* Ga2AsP(001) with an Yb overlayer: r2SCAN with HSE06 band edges (remark: this method failed a lab check: a barrier's change between two contacts on one III–V crystal; this method failed a lab check: a barrier's change between two nitrides or other such compounds on Si or Ge) electron injection barrier 0.53 eV, hole injection barrier 1.28 eV
* BaMgGaGe2 in I-4m2: r2SCAN free-carrier plasma energy without interband screening 3.98 eV, minimum unscreened ħω_p over polarizations 3.02 eV, energy of the lowest plasmon mode 12.12 eV, absorptance averaged over the solar spectrum in the opaque limit 49 %, VLT (10 nm film) 19 %, energy width ΔE of the hyperbolic window 0.00 eV
* alpha-divanadium carbide (111): r2SCAN surface formation energy 3.04 J/m²
* magnesium orthosilicate in I-42d, tetragonal, under 6 GPa: HSE06+BSE ground-state direct-exciton binding energy 0.803 eV, RI at 589 nm (incl. excitons) 1.720 [experiment: Mg2SiO4 (olivine) at ambient pressure: refractive index 1.651 (at 589 nm, mean index)]
* HfMgN2 in I4_1/amd, tetragonal: r2SCAN ion-clamped dielectric constant 7.44, ionic contribution to the dielectric constant 35.5, index of refraction (n) 2.73, birefringence magnitude 0.099, R (below Eg) 0.215, electronic polarizability αe 7.27 Å³ per formula unit
* Zr4RuRh in P4/mmm: r2SCAN shear modulus μ 62.5 GPa, Young modulus 164 GPa, negative ratio of transverse to axial strain 0.31, density 8.22 g/cc, bulk modulus 142 GPa, universal anisotropy index A^U 0.12
* BaBi4Br2O6 in I4/mmm, tetragonal: r2SCAN+rVV10 onset of interband transitions 1.76 eV, absorptance averaged over the solar spectrum in the opaque limit 80 %, VLT (10 nm film) 80 %, energy width ΔE of the hyperbolic window 0.06 eV, mean interband ε″ (800–2500 nm) 0.60
* Br6InRb5 in C2/m, monoclinic: r2SCAN+rVV10 energy above the convex hull 21 meV atom⁻¹, cohesive energy 3.07 eV per atom, density 3.60 g/cc
* CoNiSi4 in P4/mmm, tetragonal, Co–Ni exchange defect, charge: 0: r2SCAN formation energy of a close antisite pair 0.04 eV
* Ni2Pt3Rh3 in Pmmm, orthorhombic: r2SCAN density of states at the Fermi level with spin-orbit coupling 1.06 per eV per atom, cohesion energy calculated with SO coupling 5.10 eV per atom
* cryolite-type CuF6Na3: r2SCAN energy above the convex hull 0.0 meV atom⁻¹, cohesive energy 3.77 eV per atom, density 3.43 g/cc
* TaMoO4 in Cmmm, (010) surface, ending in O over TaMoO2, from the bulk band edges: HSE06 surface ionization energy 5.36 eV
* ScGeSbO6 in P42nm, Sc vacancy: r2SCAN with HSE06 band edges ZPL (e⁻ capture at q = -2) 2.07 eV, relaxation energy E_rel (electron capture, initial charge -2) 1.17 eV, average phonon energy for electron capture in charge state -2 58 meV, lower limit on the Huang–Rhys factor for electron capture by a center of charge -2 20.1, classical CC-diagram barrier to nonradiative electron trapping by a defect of charge -2 0.17 eV, Eem (radiative e⁻ capture, initial charge -2) 0.90 eV
* Cu4Ga3Mg2 in Cmce, orthorhombic: r2SCAN mean Mg Bader volume 6.4 Å3, mean Cu Bader volume 17.1 Å3, mean Ga Bader volume 17.8 Å3
* Na3AmV2O8 in P21/c: r2SCAN calculated band gap 0.79 eV
* t-zirconium dioxide, Cu in an interstitial position: HSE06 (remark: further charges may be stable) (2+/3+) defect level above the top of the valence band 1.04 eV, (2+/3+) defect level below the bottom of the conduction band 4.68 eV, (1+/2+) defect level above the top of the valence band 2.28 eV, (1+/2+) defect level below the bottom of the conduction band 3.43 eV, (1-/1+) defect level above the top of the valence band 5.12 eV, (1-/1+) defect level below the bottom of the conduction band 0.60 eV
* B2 PtSc (100) in Pm-3m, cubic, half a layer of Pt termination above Sc: r2SCAN surface formation energy 1.66 J/m²
* Ac4Ir2S in R-3m, rhombohedral: r2SCAN+rVV10 ρλ figure of merit along the worst transport axis 536 ×10⁻¹⁶ Ω m²
* TbFe2Si2 in I4/mmm, Ga substituting for Si, 1 in 10: PBEsol (remark: not the ground state) electronic DOS in a window of about ±0.4 eV centered on the Fermi energy 1.828 states/eV per atom, spin polarization near the Fermi level -62.33 %, total spin magnetic moment of the cell 33.21 μB, maximum local spin moment 5.961 μB
* Ga4Ni6Y in P-6m2, hexagonal: r2SCAN first-neighbor distance r(Ni–Ga) 2.36 angstrom, first-neighbor distance r(Y–Ga) 2.99 angstrom
* CaTcIrSi2 in I-4m2: r2SCAN plasma energy 2.58 eV, rms electron group velocity at EF 3.86 ×10⁵ m/s, λ × ρ0 30.3 ×10⁻¹⁶ Ω m², plasma frequency along the direction where it is lowest 1.29 eV, highest plasma frequency ωp in any direction 3.03 eV, ρ × λ (best axis) 22.5 ×10⁻¹⁶ Ω m²
* C4H10Cl2FeN2 in C2/c, monoclinic: r2SCAN+rVV10 elastic constant C11 25.6 GPa, elastic constant C12 17.8 GPa, elastic constant C13 18.1 GPa, elastic constant C22 38.5 GPa, elastic constant C23 20.3 GPa, elastic constant C33 47.7 GPa
* BaCoO7YZn3 in Cmc2_1, orthorhombic: r2SCAN+U density 5.50 g/cc
* ZnAlAsSe in R3m, Dy on Zn's site, in the growth that favours it most: r2SCAN with HSE06 band edges formation energy in the +1 charge state with the Fermi level at the valence band maximum 0.59 eV, formation energy in the -1 charge state with the Fermi level at the valence band maximum 5.03 eV, formation energy in the -2 charge state with the Fermi level at the valence band maximum 8.00 eV